When Na3In3Ga2N6 (#174) is calculated with r²SCAN, the conventional cell volume is 202.6 Å³, the number of atoms in the cell is 14 and the volume per atom is 14.47 Å³.
When TaMnFeSn (#216) is calculated with r²SCAN, the conventional cell volume is 226.2 Å³ and the number of formula units Z is 4.
When orthorhombic LaTaO4 is calculated with SevenNet-l3i5 (machine-learned potential), the conventional cell volume is 337.2 Å³ and the number of formula units Z is 4.
When Cd2HgMgS4 (#25) is calculated with r²SCAN+SOC, the conventional cell volume is 197.9 Å³ and the number of atoms in the cell is 8.
We ran r²SCAN on EuNi2Si2 (#139) and found that its conventional cell volume is 155.6 Å³ and its number of atoms in the cell is 10.
We ran r²SCAN+D3(BJ) on C7NH3S (#1) (remark: doubtful: this method may have relaxed the cell to another structure than the given one) and found that its conventional cell volume is 263.6 Å³, its number of formula units Z is 2 and its volume per atom is 10.98 Å³.
We ran AM05 on Hf3Ti2In (#65) and found that its conventional cell volume (Z = 2) is 237.3 Å³ and its volume per atom is 19.78 Å³.
When Si3GeSn2 (#44) is calculated with GGA-PBE, the conventional cell volume (12 atoms) is 309.9 Å³ and the volume per atom is 25.83 Å³.
We ran PET-OMat-S (machine-learned potential) on Ba2CaWO6 (#87) and found that its conventional cell volume (Z = 2) is 309.0 Å³.
When InBSeF4 (#216) is calculated with GGA-PBEsol, the conventional cell volume is 374.2 Å³ and the number of atoms in the cell is 28.
When Ga3Al2N4P (#160) is calculated with r²SCAN, the conventional cell volume (hexagonal axes, 30 atoms) is 375.2 Å³ and the volume per atom is 12.51 Å³.
We ran r²SCAN on NaAlP2S6 (Fdd2) and found that its conventional cell volume is 1886 Å³ and its number of atoms in the cell is 80.
We ran PET-OMat-S+D3(BJ) (machine-learned potential) on BeZn3S2Se2 (#35) and found that its conventional cell volume is 311.4 Å³ and its number of atoms in the cell is 16.
We ran MS1 on chalcopyrite BeSiP2 and found that its conventional cell volume (16 atoms) is 267.2 Å³ and its volume per atom is 16.70 Å³.
When NaMgF3 (Pnma) is calculated with GGA-PBEsol, the conventional cell volume (Z = 4) is 226.2 Å³ and the volume per atom is 11.31 Å³.
We ran r²SCAN on SrLa4Ti4O15 (P3c1) and found that its conventional cell volume is 596.6 Å³ and its number of formula units Z is 2.